First-principles data

Q: What does GGA-PBEsol give for Pb4SnTe5 in Immm?
A: The cell volume (Z = 2) is 659.2 Å³ and the volume per atom is 32.96 Å³.

Task: estimate the r²SCAN+rVV10 result for HoCeH₂I₄ in P6̄m2.
Answer: unit cell volume 220.2 Å³ and number of atoms in the cell 8

Q: What does PET-OMat-S (machine-learned potential) give for bismuthinite (Bi₂S₃) in Pnma?
A: The unit cell volume (Z = 4) is 527.4 Å³ and the volume per atom is 26.37 Å³.

Task: estimate the r²SCANh result for AuCu₁₅B₁₆S₃₂ in P4̄.
Answer: unit cell volume 907.5 Å³, number of formula units Z 1 and volume per atom 14.18 Å³